Simulation summary

According to r2SCAN+U, C4Mn3NaO12 (space group R32, no. 155) has a states at the Fermi level per eV per atom of its element (Mn 3d) of 0.74, a states at the Fermi level per eV per atom of its element (C 2p) of 0.016 and a states at the Fermi level per eV per atom of its element (O 2p) of 0.22.
At the r2SCAN level, AlGe3Ni4Sc2 (space group P-4m2, no. 115) shows a states at the Fermi level per eV per atom of its element (Sc 3d) of 0.73, a states at the Fermi level per eV per atom of its element (Ni 3d) of 0.53, a states at the Fermi level per eV per atom of its element (Al 3p) of 0.28, a states at the Fermi level per eV per atom of its element (Ge 4s) of 0.023 and a states at the Fermi level per eV per atom of its element (Ge 4p) of 0.34.
According to r2SCAN, Co5Ti4Zn (space group P4/mmm, no. 123) has a states at the Fermi level per eV per atom of its element (Ti 3d) of 0.64, a states at the Fermi level per eV per atom of its element (Co 3d) of 0.25 and a states at the Fermi level per eV per atom of its element (Zn 3d) of 0.015.
At the r2SCAN level, AlTe2Zr6 (space group P-62m, no. 189) shows a states at the Fermi level per eV per atom of its element (Zr 4d) of 0.99, a states at the Fermi level per eV per atom of its element (Al 3p) of 0.13, a states at the Fermi level per eV per atom of its element (Te 5s) of 0.012 and a states at the Fermi level per eV per atom of its element (Te 5p) of 0.072.
According to r2SCAN, BBiPd3 (space group Pm-3m, no. 221) has a states at the Fermi level per eV per atom of its element (Pd 4d) of 0.27, a states at the Fermi level per eV per atom of its element (B 2p) of 0.66, a states at the Fermi level per eV per atom of its element (Bi 6s) of 0.11 and a states at the Fermi level per eV per atom of its element (Bi 6p) of 0.40.
According to r2SCAN, La2Pt3Sn (space group P63/mmc) has a states at the Fermi level per eV per atom of its element (La 5d) of 0.44, a states at the Fermi level per eV per atom of its element (La 4f) of 0.084, a states at the Fermi level per eV per atom of its element (Pt 5d) of 0.83, a states at the Fermi level per eV per atom of its element (Sn 5s) of 0.019 and a states at the Fermi level per eV per atom of its element (Sn 5p) of 0.76.
At the r2SCAN level, IrNi5 (space group Cmmm, no. 65) shows a states at the Fermi level per eV per atom of its element (Ni 3d) of 1.11 and a states at the Fermi level per eV per atom of its element (Ir 5d) of 0.87.
According to r2SCAN, MgRhRuV (space group F-43m, no. 216) has a states at the Fermi level per eV per atom of its element (V 3d) of 0.17, a states at the Fermi level per eV per atom of its element (Ru 4d) of 0.041 and a states at the Fermi level per eV per atom of its element (Rh 4d) of 0.038.
According to r2SCAN, Ag2AlGaSc4 (space group R-3m, no. 166) has a states at the Fermi level per eV per atom of its element (Sc 3d) of 0.91, a states at the Fermi level per eV per atom of its element (Ag 4d) of 0.077, a states at the Fermi level per eV per atom of its element (Ga 4s) of 0.005, a states at the Fermi level per eV per atom of its element (Ga 4p) of 0.15 and a states at the Fermi level per eV per atom of its element (Al 3p) of 0.12.
According to r2SCAN, ScCu2In (space group P63/mmc) has a states at the Fermi level per eV per atom of its element (Sc 3d) of 0.87, a states at the Fermi level per eV per atom of its element (Cu 3d) of 0.063, a states at the Fermi level per eV per atom of its element (In 5s) of 0.015 and a states at the Fermi level per eV per atom of its element (In 5p) of 0.17.
At the r2SCAN level, SrPdCu2 (space group Pmmn) shows a states at the Fermi level per eV per atom of its element (Sr 4d) of 0.33, a states at the Fermi level per eV per atom of its element (Pd 4d) of 0.16 and a states at the Fermi level per eV per atom of its element (Cu 3d) of 0.078.
At the r2SCAN level, Nb12P7 (space group P-6, no. 174) shows a states at the Fermi level per eV per atom of its element (Nb 4d) of 0.42 and a states at the Fermi level per eV per atom of its element (P 3p) of 0.087.
At the r2SCAN level, Al3MgZr12 (space group P4/mmm, no. 123) shows a states at the Fermi level per eV per atom of its element (Zr 4d) of 0.93 and a states at the Fermi level per eV per atom of its element (Al 3p) of 0.19.
According to r2SCAN, Ba2LaO6Pt (space group Fm-3m, no. 225) has a states at the Fermi level per eV per atom of its element (Ba 5d) of 0.10, a states at the Fermi level per eV per atom of its element (La 5d) of 0.045, a states at the Fermi level per eV per atom of its element (La 4f) of 0.054, a states at the Fermi level per eV per atom of its element (Pt 5d) of 1.93 and a states at the Fermi level per eV per atom of its element (O 2p) of 0.43.
At the r2SCAN+rVV10 level, Bi2LaSb2 (space group Cmcm, no. 63) shows a states at the Fermi level per eV per atom of its element (La 5d) of 0.27, a states at the Fermi level per eV per atom of its element (La 4f) of 0.072, a states at the Fermi level per eV per atom of its element (Bi 6s) of 0.026, a states at the Fermi level per eV per atom of its element (Bi 6p) of 0.44, a states at the Fermi level per eV per atom of its element (Sb 5s) of 0.019 and a states at the Fermi level per eV per atom of its element (Sb 5p) of 0.23.
At the r2SCAN level, Cu3Pt2Ti4 (space group P-3m1, no. 164) shows a states at the Fermi level per eV per atom of its element (Ti 3d) of 1.09, a states at the Fermi level per eV per atom of its element (Pt 5d) of 0.21 and a states at the Fermi level per eV per atom of its element (Cu 3d) of 0.12.
According to r2SCAN, Ti5SnSi2 (space group I4/mcm) has a states at the Fermi level per eV per atom of its element (Ti 3d) of 1.05, a states at the Fermi level per eV per atom of its element (Sn 5s) of 0.008, a states at the Fermi level per eV per atom of its element (Sn 5p) of 0.14 and a states at the Fermi level per eV per atom of its element (Si 3p) of 0.11.
At the r2SCAN level, Ag5CuS3 (space group C2/m, no. 12) shows a states at the Fermi level per eV per atom of its element (Ag 4d) of 0.003, a states at the Fermi level per eV per atom of its element (Cu 3d) of 0.019 and a states at the Fermi level per eV per atom of its element (S 3p) of 0.014.
According to r2SCAN, Mn6Sn6Y (space group P6/mmm, no. 191) has a states at the Fermi level per eV per atom of its element (Y 4d) of 0.62, a states at the Fermi level per eV per atom of its element (Mn 3d) of 0.81, a states at the Fermi level per eV per atom of its element (Sn 5s) of 0.058 and a states at the Fermi level per eV per atom of its element (Sn 5p) of 0.28.
According to r2SCAN, CoCuSc (space group Imma, no. 74) has a states at the Fermi level per eV per atom of its element (Sc 3d) of 0.60, a states at the Fermi level per eV per atom of its element (Co 3d) of 0.37 and a states at the Fermi level per eV per atom of its element (Cu 3d) of 0.094.
According to r2SCAN, CuSn7Ti10 (space group P-31m, no. 162) has a states at the Fermi level per eV per atom of its element (Ti 3d) of 1.04, a states at the Fermi level per eV per atom of its element (Cu 3d) of 0.14, a states at the Fermi level per eV per atom of its element (Sn 5s) of 0.008 and a states at the Fermi level per eV per atom of its element (Sn 5p) of 0.092.
At the r2SCAN level, In6Sr2Zn3 (space group P-62m, no. 189) shows a states at the Fermi level per eV per atom of its element (Sr 4d) of 0.46, a states at the Fermi level per eV per atom of its element (Zn 3d) of 0.008, a states at the Fermi level per eV per atom of its element (In 5s) of 0.039 and a states at the Fermi level per eV per atom of its element (In 5p) of 0.26.
According to r2SCAN, Fe2Pt9Zn (space group P4/mmm, no. 123) has a states at the Fermi level per eV per atom of its element (Fe 3d) of 0.40, a states at the Fermi level per eV per atom of its element (Pt 5d) of 0.82 and a states at the Fermi level per eV per atom of its element (Zn 3d) of 0.010.
At the r2SCAN level, Cu3Si (space group I4/mmm, no. 139) shows a states at the Fermi level per eV per atom of its element (Cu 3d) of 0.11 and a states at the Fermi level per eV per atom of its element (Si 3p) of 0.45.
At the r2SCAN level, AgGePt5 (space group P4/mmm, no. 123) shows a states at the Fermi level per eV per atom of its element (Pt 5d) of 0.69, a states at the Fermi level per eV per atom of its element (Ag 4d) of 0.21, a states at the Fermi level per eV per atom of its element (Ge 4s) of 0.069 and a states at the Fermi level per eV per atom of its element (Ge 4p) of 0.31.
According to r2SCAN, Ba2CeCs3O6 (space group C2/m, no. 12) has a states at the Fermi level per eV per atom of its element (Ba 5d) of 0.078, a states at the Fermi level per eV per atom of its element (Ce 5d) of 0.026, a states at the Fermi level per eV per atom of its element (Ce 4f) of 0.48 and a states at the Fermi level per eV per atom of its element (O 2p) of 1.34.
At the r2SCAN level, BaPd4Si2 (space group P42/mnm) shows a states at the Fermi level per eV per atom of its element (Ba 5d) of 0.64, a states at the Fermi level per eV per atom of its element (Pd 4d) of 0.41 and a states at the Fermi level per eV per atom of its element (Si 3p) of 0.80.
At the r2SCAN level, Re3P4 (space group C2/m) shows a states at the Fermi level per eV per atom of its element (Re 5d) of 0.61 and a states at the Fermi level per eV per atom of its element (P 3p) of 0.13.
According to r2SCAN, Mg7Zn (space group I4/mmm, no. 139) has a states at the Fermi level per eV per atom of its element (Zn 3d) of 0.005.
According to r2SCAN, HfCuGeAs (space group P4/nmm) has a states at the Fermi level per eV per atom of its element (Hf 5d) of 0.24, a states at the Fermi level per eV per atom of its element (Cu 3d) of 0.030, a states at the Fermi level per eV per atom of its element (Ge 4s) of 0.020, a states at the Fermi level per eV per atom of its element (Ge 4p) of 0.11, a states at the Fermi level per eV per atom of its element (As 4s) of 0.003 and a states at the Fermi level per eV per atom of its element (As 4p) of 0.073.
According to r2SCAN, CuMg8 (space group I4/mmm, no. 139) has a states at the Fermi level per eV per atom of its element (Cu 3d) of 0.068.
According to r2SCAN, ErGaPd (space group Pnma, no. 62) has a states at the Fermi level per eV per atom of its element (Er 5d) of 0.59, a states at the Fermi level per eV per atom of its element (Pd 4d) of 0.19, a states at the Fermi level per eV per atom of its element (Ga 4s) of 0.042 and a states at the Fermi level per eV per atom of its element (Ga 4p) of 0.62.